Computed values

Crystal  Symmetry  Method  Result
Zr3Ni2  P4/mbm  DFT-r2SCAN  bare plasma frequency ω_pl 2.92 eV; r.m.s. Fermi speed 2.45 ×10⁵ m/s; ρ·λ 15.0 ×10⁻¹⁶ Ω m²; minimum plasma energy ħω_p 2.26 eV; maximum plasma frequency 3.91 eV; resistivity × MFP along the best axis 8.34 ×10⁻¹⁶ Ω m²
Mn₃TeS₈  R3̄m, no. 166  r2SCAN+rVV10  bare plasma frequency ω_pl 1.50 eV; r.m.s. Fermi speed 2.74 ×10⁵ m/s; ρ·λ 63.7 ×10⁻¹⁶ Ω m²; minimum plasma energy ħω_p 1.26 eV; maximum plasma frequency 1.61 eV; resistivity × MFP along the best axis 56.9 ×10⁻¹⁶ Ω m²
Ca2LaPd2  P21/m  DFT-r2SCAN  bare plasma frequency ω_pl 2.39 eV; r.m.s. Fermi speed 3.28 ×10⁵ m/s; ρ·λ 30.7 ×10⁻¹⁶ Ω m²; minimum plasma energy ħω_p 1.99 eV; maximum plasma frequency 2.60 eV; resistivity × MFP along the best axis 25.9 ×10⁻¹⁶ Ω m²
Ti₂AuC  R3̄m, no. 166  DFT-r2SCAN  bare plasma frequency ω_pl 3.75 eV; r.m.s. Fermi speed 3.17 ×10⁵ m/s; ρ·λ 12.3 ×10⁻¹⁶ Ω m²; minimum plasma energy ħω_p 2.72 eV; maximum plasma frequency 4.17 eV; resistivity × MFP along the best axis 9.88 ×10⁻¹⁶ Ω m²
Cu3Zn2Al  Cmmm  DFT-r2SCAN  bare plasma frequency ω_pl 8.21 eV; r.m.s. Fermi speed 12.6 ×10⁵ m/s; ρ·λ 9.56 ×10⁻¹⁶ Ω m²; minimum plasma energy ħω_p 8.01 eV; maximum plasma frequency 8.59 eV; resistivity × MFP along the best axis 8.82 ×10⁻¹⁶ Ω m²
SrScPt₂Zn  I4̄m2, no. 119  DFT-r2SCAN  bare plasma frequency ω_pl 3.85 eV; r.m.s. Fermi speed 5.39 ×10⁵ m/s; ρ·λ 19.3 ×10⁻¹⁶ Ω m²; minimum plasma energy ħω_p 3.54 eV; maximum plasma frequency 4.41 eV; resistivity × MFP along the best axis 15.5 ×10⁻¹⁶ Ω m²
Hf₃PtN  Cmcm, no. 63  DFT-r2SCAN  bare plasma frequency ω_pl 3.41 eV; r.m.s. Fermi speed 4.14 ×10⁵ m/s; ρ·λ 18.2 ×10⁻¹⁶ Ω m²; minimum plasma energy ħω_p 2.95 eV; maximum plasma frequency 3.92 eV; resistivity × MFP along the best axis 14.5 ×10⁻¹⁶ Ω m²
SrLaSn₆  P4/mmm, no. 123  DFT-r2SCAN  bare plasma frequency ω_pl 6.09 eV; r.m.s. Fermi speed 9.01 ×10⁵ m/s; ρ·λ 12.8 ×10⁻¹⁶ Ω m²; minimum plasma energy ħω_p 5.91 eV; maximum plasma frequency 6.44 eV; resistivity × MFP along the best axis 11.7 ×10⁻¹⁶ Ω m²
La₅Bi  Cmmm, no. 65  DFT-r2SCAN  bare plasma frequency ω_pl 3.32 eV; r.m.s. Fermi speed 3.58 ×10⁵ m/s; ρ·λ 17.2 ×10⁻¹⁶ Ω m²; minimum plasma energy ħω_p 2.81 eV; maximum plasma frequency 3.58 eV; resistivity × MFP along the best axis 14.9 ×10⁻¹⁶ Ω m²
BaAg₃Zn₂  Cmcm, no. 63  DFT-r2SCAN  bare plasma frequency ω_pl 3.87 eV; r.m.s. Fermi speed 5.48 ×10⁵ m/s; ρ·λ 19.5 ×10⁻¹⁶ Ω m²; minimum plasma energy ħω_p 2.78 eV; maximum plasma frequency 4.35 eV; resistivity × MFP along the best axis 15.6 ×10⁻¹⁶ Ω m²
La3Rh3Ga  Cmcm  DFT-r2SCAN  bare plasma frequency ω_pl 2.52 eV; r.m.s. Fermi speed 3.42 ×10⁵ m/s; ρ·λ 29.2 ×10⁻¹⁶ Ω m²; minimum plasma energy ħω_p 1.91 eV; maximum plasma frequency 3.36 eV; resistivity × MFP along the best axis 18.0 ×10⁻¹⁶ Ω m²
Mo2MnB2  P4/mbm  DFT-r2SCAN  bare plasma frequency ω_pl 3.23 eV; r.m.s. Fermi speed 3.63 ×10⁵ m/s; ρ·λ 19.0 ×10⁻¹⁶ Ω m²; minimum plasma energy ħω_p 3.10 eV; maximum plasma frequency 3.30 eV; resistivity × MFP along the best axis 17.9 ×10⁻¹⁶ Ω m²
Sc₃Zr₂NbN₆  C2/m, no. 12  DFT-r2SCAN  bare plasma frequency ω_pl 5.15 eV; r.m.s. Fermi speed 6.07 ×10⁵ m/s; ρ·λ 11.9 ×10⁻¹⁶ Ω m²; minimum plasma energy ħω_p 4.46 eV; maximum plasma frequency 5.46 eV; resistivity × MFP along the best axis 10.7 ×10⁻¹⁶ Ω m²
Dy₂CoGa₈  P4/mmm, no. 123  DFT-r2SCAN  bare plasma frequency ω_pl 5.10 eV; r.m.s. Fermi speed 7.23 ×10⁵ m/s; ρ·λ 14.6 ×10⁻¹⁶ Ω m²; minimum plasma energy ħω_p 3.37 eV; maximum plasma frequency 5.77 eV; resistivity × MFP along the best axis 11.7 ×10⁻¹⁶ Ω m²
rock-salt InTe  -  r2SCAN+rVV10  bare plasma frequency ω_pl 6.77 eV; r.m.s. Fermi speed 11.1 ×10⁵ m/s; ρ·λ 12.0 ×10⁻¹⁶ Ω m²
Sr2PtSi3  P6/mmm  DFT-r2SCAN  bare plasma frequency ω_pl 3.07 eV; r.m.s. Fermi speed 4.39 ×10⁵ m/s; ρ·λ 26.0 ×10⁻¹⁶ Ω m²; minimum plasma energy ħω_p 2.48 eV; maximum plasma frequency 3.32 eV; resistivity × MFP along the best axis 23.7 ×10⁻¹⁶ Ω m²
Rh2Zn11  I-43m  DFT-r2SCAN  bare plasma frequency ω_pl 4.48 eV; r.m.s. Fermi speed 6.20 ×10⁵ m/s; ρ·λ 15.9 ×10⁻¹⁶ Ω m²
SnP  P4/mmm, no. 123  DFT-r2SCAN  bare plasma frequency ω_pl 5.21 eV; r.m.s. Fermi speed 10.0 ×10⁵ m/s; ρ·λ 19.5 ×10⁻¹⁶ Ω m²; minimum plasma energy ħω_p 4.09 eV; maximum plasma frequency 5.69 eV; resistivity × MFP along the best axis 15.6 ×10⁻¹⁶ Ω m²
ThIr₂Zn₂  P4/mmm, no. 123  DFT-r2SCAN  bare plasma frequency ω_pl 4.44 eV; r.m.s. Fermi speed 6.14 ×10⁵ m/s; ρ·λ 16.2 ×10⁻¹⁶ Ω m²; minimum plasma energy ħω_p 3.67 eV; maximum plasma frequency 4.78 eV; resistivity × MFP along the best axis 13.9 ×10⁻¹⁶ Ω m²
Ti₂Ta₈Ir  C2/m, no. 12  DFT-r2SCAN  bare plasma frequency ω_pl 4.13 eV; r.m.s. Fermi speed 3.24 ×10⁵ m/s; ρ·λ 10.2 ×10⁻¹⁶ Ω m²; minimum plasma energy ħω_p 3.73 eV; maximum plasma frequency 4.71 eV; resistivity × MFP along the best axis 8.27 ×10⁻¹⁶ Ω m²
La₄AgTe₃  P2/c, no. 13  r2SCAN+rVV10  bare plasma frequency ω_pl 1.82 eV; r.m.s. Fermi speed 2.20 ×10⁵ m/s; ρ·λ 35.0 ×10⁻¹⁶ Ω m²; minimum plasma energy ħω_p 1.49 eV; maximum plasma frequency 2.20 eV; resistivity × MFP along the best axis 25.4 ×10⁻¹⁶ Ω m²
YRuBN  P4/nmm, no. 129  DFT-r2SCAN  bare plasma frequency ω_pl 4.87 eV; r.m.s. Fermi speed 5.96 ×10⁵ m/s; ρ·λ 12.9 ×10⁻¹⁶ Ω m²; minimum plasma energy ħω_p 2.24 eV; maximum plasma frequency 5.76 eV; resistivity × MFP along the best axis 9.30 ×10⁻¹⁶ Ω m²
SrMg₂Cu  Cmcm, no. 63  DFT-r2SCAN  bare plasma frequency ω_pl 4.46 eV; r.m.s. Fermi speed 5.95 ×10⁵ m/s; ρ·λ 16.1 ×10⁻¹⁶ Ω m²; minimum plasma energy ħω_p 3.53 eV; maximum plasma frequency 4.98 eV; resistivity × MFP along the best axis 12.9 ×10⁻¹⁶ Ω m²
Sc4Sb2O  I4/mmm  DFT-r2SCAN  bare plasma frequency ω_pl 2.65 eV; r.m.s. Fermi speed 3.20 ×10⁵ m/s; ρ·λ 23.3 ×10⁻¹⁶ Ω m²; minimum plasma energy ħω_p 1.96 eV; maximum plasma frequency 2.94 eV; resistivity × MFP along the best axis 19.6 ×10⁻¹⁶ Ω m²
Ba₆Pt₂PI₃  C2/m, no. 12  r2SCAN+rVV10  bare plasma frequency ω_pl 1.21 eV; r.m.s. Fermi speed 1.87 ×10⁵ m/s; ρ·λ 66.2 ×10⁻¹⁶ Ω m²; minimum plasma energy ħω_p 1.01 eV; maximum plasma frequency 1.43 eV; resistivity × MFP along the best axis 48.4 ×10⁻¹⁶ Ω m²
FeRuIrSi  F4̄3m, no. 216  DFT-r2SCAN  bare plasma frequency ω_pl 4.15 eV; r.m.s. Fermi speed 3.87 ×10⁵ m/s; ρ·λ 16.7 ×10⁻¹⁶ Ω m²; current spin polarisation P 66 %
Ta₃Mo₂Au  P4/mmm, no. 123  DFT-r2SCAN  bare plasma frequency ω_pl 4.54 eV; r.m.s. Fermi speed 3.74 ×10⁵ m/s; ρ·λ 10.1 ×10⁻¹⁶ Ω m²; minimum plasma energy ħω_p 4.35 eV; maximum plasma frequency 4.88 eV; resistivity × MFP along the best axis 9.95 ×10⁻¹⁶ Ω m²
Sm3Rh4Sn13  Pm-3n  DFT-r2SCAN  bare plasma frequency ω_pl 1.96 eV; r.m.s. Fermi speed 3.39 ×10⁵ m/s; ρ·λ 46.4 ×10⁻¹⁶ Ω m²
Sr2CaTaO6  C2/m  DFT-r2SCAN  bare plasma frequency ω_pl 0.86 eV; r.m.s. Fermi speed 0.85 ×10⁵ m/s; ρ·λ 61.8 ×10⁻¹⁶ Ω m²; minimum plasma energy ħω_p 0.74 eV; maximum plasma frequency 0.98 eV; resistivity × MFP along the best axis 48.7 ×10⁻¹⁶ Ω m²
Ba₂Pd₂Zn  Immm, no. 71  DFT-r2SCAN  bare plasma frequency ω_pl 3.76 eV; r.m.s. Fermi speed 4.53 ×10⁵ m/s; ρ·λ 17.2 ×10⁻¹⁶ Ω m²; minimum plasma energy ħω_p 3.01 eV; maximum plasma frequency 4.57 eV; resistivity × MFP along the best axis 12.9 ×10⁻¹⁶ Ω m²
Ba₂PtGaAl₂  P4mm, no. 99  DFT-r2SCAN  bare plasma frequency ω_pl 3.66 eV; r.m.s. Fermi speed 5.98 ×10⁵ m/s; ρ·λ 22.6 ×10⁻¹⁶ Ω m²; minimum plasma energy ħω_p 1.47 eV; maximum plasma frequency 4.36 eV; resistivity × MFP along the best axis 16.1 ×10⁻¹⁶ Ω m²
ScMgZrIn  Pmmm, no. 47  DFT-r2SCAN  bare plasma frequency ω_pl 3.56 eV; r.m.s. Fermi speed 4.83 ×10⁵ m/s; ρ·λ 19.5 ×10⁻¹⁶ Ω m²; minimum plasma energy ħω_p 1.98 eV; maximum plasma frequency 4.30 eV; resistivity × MFP along the best axis 13.5 ×10⁻¹⁶ Ω m²